DFT results

Formula, Symmetry, Case, Theory, Remark, Result
Te, P4/mmm, -, GGA-PBEsol, -, density of states within about 0.4 eV of the Fermi energy 0.571 states/eV per atom
Sc4Se3N, Pm-3m, -, GGA-PBE, -, density of states within about 0.4 eV of the Fermi energy 0.476 states/eV per atom
Al6TaTi, P4/mmm, -, vdW-DF-cx, -, density of states within about 0.4 eV of the Fermi energy 0.310 states/eV per atom
WCr, Pm-3m, -, DFT-LDA, -, density of states within about 0.4 eV of the Fermi energy 0.567 states/eV per atom; mixing energy relative to Cr and W in the Im-3m structure 31.77 meV atom⁻¹
Zr3CN2, P-3m1, "neutral C-on-N antisite, 24-atom cell", GGA-PBEsol, -, density of states within about 0.4 eV of the Fermi energy 0.276 states/eV per atom
SrMn2As2, P-3m1, "Al substituting for As, 1 in 12", r2SCAN meta-GGA, not the ground state, density of states within about 0.4 eV of the Fermi energy 0.724 states/eV per atom; DOS spin polarization near E_F -33.49 %; net μ_spin per cell 40.44 μ_B; maximum spin magnetic moment on a single atom 3.784 μ_B
Ru3Re, P63/mmc, -, GGA-PBEsol, -, density of states within about 0.4 eV of the Fermi energy 0.691 states/eV per atom
Sn2Cu5Ag, Pmm2, "neutral copper vacancy (site 3 of 3), 32 atoms per supercell", GGA-PBEsol, -, density of states within about 0.4 eV of the Fermi energy 0.281 states/eV per atom
α-MoB2, -, -, GGA-PBE, -, density of states within about 0.4 eV of the Fermi energy 0.493 states/eV per atom
Al7Mg, P-6m2, -, GGA-PBEsol, -, density of states within about 0.4 eV of the Fermi energy 0.381 states/eV per atom; frequency of the highest optical mode at Γ in the computed cell 322.0 cm^-1
AgSr3, Pm-3m, -, GGA-PBE, -, density of states within about 0.4 eV of the Fermi energy 0.977 states/eV per atom
WV, Pm-3m, -, MS2, -, density of states within about 0.4 eV of the Fermi energy 0.780 states/eV per atom; mixing energy relative to V and W in the Im-3m structure -99.66 meV atom⁻¹
Nb4Ta4C7P, Imm2, -, rev-vdW-DF2, -, density of states within about 0.4 eV of the Fermi energy 0.687 states/eV per atom
CsCl-type AlRu, -, -, DFT-LDA, -, density of states within about 0.4 eV of the Fermi energy 0.731 states/eV per atom